Simulation summary

amorphous Fe64B27Hf9 by r2SCAN meta-GGA (remark: a learned potential made the glass; this method failed its lab check) → vibrational thermal conductivity at 300 K 0.67 W/(m K)